Computed values

Compound & Symmetry & Method & Result \\
\hline
orthorhombic Hf7Zr3 & Immm & DFT (r2SCAN) & nearest-neighbour Hf–Zr distance 2.84 Å; distance between nearest hafnium atoms 3.09 Å \\
RbMgScBr6 & P-31c & r2SCAN+rVV10 shifted to the HSE06 gap & static index of refraction (electronic only) 1.76; high-frequency relative permittivity 3.10; index of refraction at 589 nm 1.80; double refraction at long wavelengths 0.017; birefringence (λ = 589 nm) 0.021; Abbe value 27 \\